{"compound": "RbBiMgSe3", "space_group": "P21/m", "method": "r2SCAN+rVV10", "centroid of the occupied Se 4p PDOS (E_VBM = 0) [eV]": -1.61}
{"compound": "AlAuTe2", "space_group": "Ibam", "method": "r2SCAN+rVV10", "centroid of the occupied Te 5p PDOS (E_VBM = 0) [eV]": -2.79}
{"compound": "HfCu2Rb2Se4", "space_group": "C2/m", "method": "r2SCAN+rVV10", "centroid of the occupied Se 4p PDOS (E_VBM = 0) [eV]": -3.68}
{"compound": "UPt3Cs2Se6", "space_group": "Fmmm", "method": "r2SCAN+rVV10", "centroid of the occupied U 5f PDOS (E_VBM = 0) [eV]": -0.72, "Se 4p electron count per atom (filled states)": 4.5, "centroid of the occupied Se 4p PDOS (E_VBM = 0) [eV]": -3.23}
{"compound": "GaSr2GeP", "space_group": "P2_1/m", "method": "r2SCAN+rVV10", "centroid of the occupied Ge 4p PDOS (E_VBM = 0) [eV]": -1.76, "P 3p electron count per atom (filled states)": 4.6, "centroid of the occupied P 3p PDOS (E_VBM = 0) [eV]": -2.17}
{"compound": "Tl3RbBr8", "space_group": "C2/m", "method": "r2SCAN+rVV10", "centroid of the occupied Br 4p PDOS (E_VBM = 0) [eV]": -1.32}
{"compound": "GaKGeS4", "space_group": "P2_1", "method": "r2SCAN+rVV10", "centroid of the occupied Ge 4s PDOS (E_VBM = 0) [eV]": -9.66, "Ge 4p electron count per atom (filled states)": 2.2, "S 3p electron count per atom (filled states)": 4.7, "centroid of the occupied S 3p PDOS (E_VBM = 0) [eV]": -1.91}